Formula & Space group & System & Functional & Remark & Result \\
\hline
YRuSi3 & I4mm & - & DFT (r2SCAN) & - & field gradient Vzz (Y) 2.06 ×10²¹ V/m²; field gradient's asymmetry (Y) 0.00; field gradient Vzz (Ru) -2.63 ×10²¹ V/m²; field gradient's asymmetry (Ru) 0.00; quadrupole coupling size (Ru) 29.2 MHz; highest NQR line (Ru) 8.76 MHz \\
Y2AlSi & Pmc2_1 & - & DFT (r2SCAN) & - & field gradient Vzz (Si) -0.87 ×10²¹ V/m² \\
RuPt2Li & P4/mmm & cell parameters taken from RuPt2Au & DFT (r2SCAN) & - & density of states within about 0.2 eV of the Fermi level 0.855 states/eV per atom; mean Fermi velocity 4.272 10⁵ m/s; Drude plasma energy (mean over directions) 6.104 eV; Drude plasma energy (in the basal plane) 7.131 eV; Drude plasma energy (along c) 3.176 eV; resistivity times mean free path, ρλ (mean over directions) 7.359 10⁻¹⁶ Ω m² \\
Y2Si & Cmcm & - & DFT (r2SCAN) & - & field gradient Vzz (Si) -3.16 ×10²¹ V/m²; field gradient's asymmetry (Si) 0.40 \\
Li4Be3(PO4)3Cl & P-43n & - & r2SCAN + spin-orbit coupling & - & r2SCAN gap with the coupling 7.07 eV \\
LaBi3Te6 & P2_1/m & - & r2SCAN + spin-orbit coupling & - & valence spin splitting 0.00 meV; valence spin splitting coefficient α 0.00 eV Å; conduction spin splitting 0.00 meV; conduction spin splitting coefficient α 0.00 eV Å \\
Mn(H2PO4)2·2H2O & P2_1/c & (100)-oriented surface, outermost layer 2 H (out of H2O), subsurface a half layer of O, H, O (out of H2O) and HO2, from the bulk band edges & hybrid DFT (HSE06) & - & surface ionization energy 6.58 eV \\
RhSn & P2_13 & T = 600 K & DFT (r2SCAN) & - & frequency below which heat is carried (50%) 59 cm-1; frequency below which heat is carried (90%) 145 cm-1 \\
Hf2Ni3AuAl2 & P3m1 & - & DFT (r2SCAN) & - & wavelength (dip in reflectance) 660 nm; reflectance (dip in reflectance) 36 % \\
Ni8LiCu3 & P-3m1 & - & r2SCAN+rVV10 & - & formation energy 0.04 eV per atom \\
YNbO4 & P2/c & - & DFT (PBEsol) & - & electron effective mass 1.84 electron masses \\
DyNi10Si2 & P4/nmm & - & DFT (r2SCAN) & - & mean Bader basin volume (Dy) 14.2 Å³; mean Bader basin volume (Ni) 11.6 Å³; mean Bader basin volume (Si) 10.9 Å³ \\
Sr2MgBiSb & Cmc2_1 & missing Sr atom, Wyckoff 4a (0, 0.03, 0), at the chemical potential limit that most favors the defect & r2SCAN+rVV10 with HSE06 band edges & - & formation energy with Fermi level in mid gap 1.38 eV \\
NiGaO3 & - & thin film exposing the (001) face, film thickness ca. 9 Å, {0001} surface in the underlying hexagonal setting, Sc substitution at the outermost Ga positions & DFT (PBEsol) & - & electron affinity 5.87 eV \\
Zn0.75Sn0.25O & P6_3mc & randomly substituted solid solution & DFT (r2SCAN) & The cell didn't keep the structure that is given, since its atoms moved up to 1.8 Å from their sites, so its values are those of a distorted form & formation energy -1.43 eV per atom \\
Ca4SnP & P4/mmm & 119Sn Mössbauer resonance & DFT (r2SCAN) & - & isomer shift against CaSnO3 or SnO2 (Sn) 1.75 mm/s; quadrupole splitting (Sn) -0.21 mm/s; field gradient Vzz (Sn) 2.55 ×10²¹ V/m²; field gradient's asymmetry (Sn) 0.00 \\
CsRbMoO4 & P2_1/m & - & DFT (r2SCAN) & - & mean Bader basin volume (Cs) 35.4 Å³; mean Bader basin volume (Rb) 26.0 Å³; mean Bader basin volume (Mo) 11.4 Å³; mean Bader basin volume (O) 19.4 Å³ \\
ordered CuTe0.25Se0.25S0.5 & I-4 & - & DFT (r2SCAN) & - & absorption of a small sphere in water (400 to 700 nm) 57 μm²/μm³; absorption of a small sphere in water (700 to 1350 nm) 3.9 μm²/μm³ \\
NaScNb(PO4)3 & R3c & - & r2SCAN + spin-orbit coupling & - & valence spin splitting 0.00 meV; conduction spin splitting 2 meV \\
Pt3Ge4 & C2/m & - & DFT (PBEsol) & - & density of states within about 0.4 eV of the Fermi level 0.323 states/eV per atom \\
Sc3Ru2NiSn3 & P-62m & (10-10)-oriented surface, slab thickness = 6.4 Å & DFT (PBEsol) & - & work function 3.85 eV \\
ordered Hg0.5Cd0.5Te0.5Se0.5 & R3m & missing Hg atom, at the allowed chemical potentials that minimize its formation energy & r2SCAN+rVV10 with HSE06 band edges & further charges may be stable & formation energy with Fermi level at valence band top (charge +2) 1.73 eV; formation energy with Fermi level at valence band top (charge 0) 1.07 eV; formation energy with Fermi level at valence band top (charge -2) 1.37 eV \\
V2Ru3Pt3 & Pmmm & - & DFT (r2SCAN) & - & states at the Fermi level per eV per atom of its element (V 3d) 0.52; states at the Fermi level per eV per atom of its element (Ru 4d) 0.57; states at the Fermi level per eV per atom of its element (Pt 5d) 0.26 \\
magnesium hafnate & R-3 & - & r2SCAN + spin-orbit coupling & - & valence spin splitting 0.00 meV; valence spin splitting coefficient α 0.00 eV Å; conduction spin splitting 0.00 meV; conduction spin splitting coefficient α 0.00 eV Å \\
Na2Ba6Nb2O9(PO4)2 & P-3m1 & - & DFT (r2SCAN) & - & shear modulus 49.6 GPa; Young's modulus 126 GPa; Poisson ratio 0.27; density 5.40 g/cm³; hydrostatic bulk modulus 89.0 GPa; universal anisotropy index 0.17 \\
TiTa2Te6 & C2/m & - & r2SCAN+rVV10 & - & electrons per atom (filled shells, Te 5p) 4.3; band centre from the Fermi level (filled shells, Te 5p) -3.10 eV \\
amorphous Si0.51B0.49O1.75 & - & - & r2SCAN+rVV10 & a learned potential made the glass; the cells have voids & electronic dielectric constant 2.11; static dielectric constant 3.52 \\
MgAl2Si2 & P-3m1 & - & r2SCAN+rVV10 & - & magnetic moment 0.00 μB per atom \\
Ba2AgScO4 & P4/mmm & - & DFT (r2SCAN) & - & magnetic moment 0.00 μB per atom \\
WSSe on SnS2 & - & - & r2SCAN+rVV10 with HSE06 band edges & this method failed a lab check: barrier for holes & hole barrier from the lower sheet into the upper -2.11 eV \\
SnTa2O6 & C2/c & Cl at the O position, Wyckoff site 8f, x = 0.07, y = 0.08, z = 0.59, optimal growth conditions for forming this defect & r2SCAN with HSE06 band edges & - & formation energy with Fermi level at valence band top (charge 0) 2.69 eV; formation energy with Fermi level at valence band top (charge -1) 5.29 eV \\
NbIrTiAl & F-43m & - & DFT (r2SCAN) & not the ground state & formation energy -0.59 eV per atom \\